First-principles data

Formula	Space group	Functional	Heat capacity at constant pressure at 300 K by r2SCAN [J/(mol K)]
NaNb3O8	P21/c	r2SCAN, quasi-harmonic to first order, at constant pressure, with the electrons' part, if any	228